La6FeGe2 (P-62m) by r2SCAN meta-GGA -> unscreened plasma frequency 1.64 eV, rms Fermi velocity ⟨v_F²⟩^(1/2) 2.01 ×10⁵ m/s, ρ_0 × λ 39.7 ×10⁻¹⁶ Ω m², lowest plasma frequency ω_p 1.28 eV, maximum plasma frequency 2.19 eV, ρλ product along the best axis 24.6 ×10⁻¹⁶ Ω m²
BaCa2LaIr intermetallic (P4/mmm) by r2SCAN meta-GGA -> unscreened plasma frequency 2.75 eV, rms Fermi velocity ⟨v_F²⟩^(1/2) 3.65 ×10⁵ m/s, ρ_0 × λ 24.8 ×10⁻¹⁶ Ω m², lowest plasma frequency ω_p 2.73 eV, maximum plasma frequency 2.76 eV, ρλ product along the best axis 24.6 ×10⁻¹⁶ Ω m²
La4IrSn3 intermetallic (Pmm2) by r2SCAN meta-GGA -> unscreened plasma frequency 2.31 eV, rms Fermi velocity ⟨v_F²⟩^(1/2) 2.83 ×10⁵ m/s, ρ_0 × λ 28.4 ×10⁻¹⁶ Ω m², lowest plasma frequency ω_p 2.00 eV, maximum plasma frequency 2.77 eV, ρλ product along the best axis 22.6 ×10⁻¹⁶ Ω m²
Zr6PtSn intermetallic (Pm-3) by r2SCAN meta-GGA -> unscreened plasma frequency 3.08 eV, rms Fermi velocity ⟨v_F²⟩^(1/2) 2.60 ×10⁵ m/s, ρ_0 × λ 15.0 ×10⁻¹⁶ Ω m²
Zr2Co2Ni intermetallic (C2/c) by r2SCAN meta-GGA -> unscreened plasma frequency 2.04 eV, rms Fermi velocity ⟨v_F²⟩^(1/2) 1.66 ×10⁵ m/s, ρ_0 × λ 21.8 ×10⁻¹⁶ Ω m², lowest plasma frequency ω_p 1.68 eV, maximum plasma frequency 2.26 eV, ρλ product along the best axis 18.6 ×10⁻¹⁶ Ω m²
BaAg3Bi2 intermetallic (C2/m) by r2SCAN+rVV10 -> unscreened plasma frequency 2.77 eV, rms Fermi velocity ⟨v_F²⟩^(1/2) 5.46 ×10⁵ m/s, ρ_0 × λ 38.5 ×10⁻¹⁶ Ω m², lowest plasma frequency ω_p 1.37 eV, maximum plasma frequency 3.52 eV, ρλ product along the best axis 24.1 ×10⁻¹⁶ Ω m²
Au5ZnGa (Cmcm) by r2SCAN meta-GGA -> unscreened plasma frequency 6.47 eV, rms Fermi velocity ⟨v_F²⟩^(1/2) 10.2 ×10⁵ m/s, ρ_0 × λ 12.6 ×10⁻¹⁶ Ω m², lowest plasma frequency ω_p 6.14 eV, maximum plasma frequency 7.05 eV, ρλ product along the best axis 10.7 ×10⁻¹⁶ Ω m²
TaCoAu2 intermetallic (P4mm) by r2SCAN meta-GGA -> unscreened plasma frequency 3.94 eV, rms Fermi velocity ⟨v_F²⟩^(1/2) 4.07 ×10⁵ m/s, ρ_0 × λ 14.1 ×10⁻¹⁶ Ω m², lowest plasma frequency ω_p 3.05 eV, maximum plasma frequency 4.31 eV, ρλ product along the best axis 11.8 ×10⁻¹⁶ Ω m²